Simulation summary

Calculations on AlB2-type MnB2 (300 K) with r²SCAN yield a 50% quantile of the κL-weighted phonon frequency distribution of 137 cm-1 and a 90% quantile of the κL-weighted phonon frequency distribution of 479 cm-1.
Calculations on Sn2Rh [Cmce, #64] (600 K) with r²SCAN yield a 50% quantile of the κL-weighted phonon frequency distribution of 52 cm-1 and a 90% quantile of the κL-weighted phonon frequency distribution of 122 cm-1.
Calculations on Cu2S [P43212, #96] (300 K) with r²SCAN yield a 50% quantile of the κL-weighted phonon frequency distribution of 41 cm-1 and a 90% quantile of the κL-weighted phonon frequency distribution of 101 cm-1.
With r²SCAN, we obtain for CuGeON [Pmc21, #26] (600 K) a 50% quantile of the κL-weighted phonon frequency distribution of 68 cm-1 and a 90% quantile of the κL-weighted phonon frequency distribution of 216 cm-1.
With r²SCAN, we obtain for CsC10 [Im-3] (at 300 K) a 50% quantile of the κL-weighted phonon frequency distribution of 42 cm-1 and a 90% quantile of the κL-weighted phonon frequency distribution of 75 cm-1.
Calculations on SnRuSbO6 [P42nm] (at 300 K) with r²SCAN yield a 50% quantile of the κL-weighted phonon frequency distribution of 91 cm-1 and a 90% quantile of the κL-weighted phonon frequency distribution of 203 cm-1.
Calculations on CrLa6Ge2S14 [P1, #1] (300 K) with r²SCAN yield a 50% quantile of the κL-weighted phonon frequency distribution of 35 cm-1 and a 90% quantile of the κL-weighted phonon frequency distribution of 67 cm-1.
With r²SCAN, we obtain for PdNa2F4 [P21/c, #14] (300 K) a 50% quantile of the κL-weighted phonon frequency distribution of 43 cm-1 and a 90% quantile of the κL-weighted phonon frequency distribution of 145 cm-1.
With r²SCAN, we obtain for Na3SbO4 [P2/c] (at 600 K) a 50% quantile of the κL-weighted phonon frequency distribution of 64 cm-1 and a 90% quantile of the κL-weighted phonon frequency distribution of 461 cm-1.
With r²SCAN+rVV10, we obtain for CdBaSbF [P4/nmm, #129] (300 K) a 50% quantile of the κL-weighted phonon frequency distribution of 32 cm-1 and a 90% quantile of the κL-weighted phonon frequency distribution of 77 cm-1.
With r²SCAN+U, we obtain for CrNdO3 [Pnma, #62] (600 K) a 50% quantile of the κL-weighted phonon frequency distribution of 60 cm-1 and a 90% quantile of the κL-weighted phonon frequency distribution of 261 cm-1.
Calculations on CoMgSrF6 [P-31c, #163] (300 K) with r²SCAN+U yield a 50% quantile of the κL-weighted phonon frequency distribution of 56 cm-1 and a 90% quantile of the κL-weighted phonon frequency distribution of 139 cm-1.
With r²SCAN, we obtain for cubic Ho2O3 (300 K) a 50% quantile of the κL-weighted phonon frequency distribution of 47 cm-1 and a 90% quantile of the κL-weighted phonon frequency distribution of 115 cm-1.
Calculations on IrY3O6 [R-3, #148] (300 K) with r²SCAN yield a 50% quantile of the κL-weighted phonon frequency distribution of 55 cm-1 and a 90% quantile of the κL-weighted phonon frequency distribution of 141 cm-1.
With r²SCAN+U, we obtain for Ni2SrTeO6 [R3, #146] (600 K) a 50% quantile of the κL-weighted phonon frequency distribution of 49 cm-1 and a 90% quantile of the κL-weighted phonon frequency distribution of 130 cm-1.
With r²SCAN, we obtain for ε-TaN [P-62m, #189] (300 K) a 50% quantile of the κL-weighted phonon frequency distribution of 153 cm-1 and a 90% quantile of the κL-weighted phonon frequency distribution of 200 cm-1.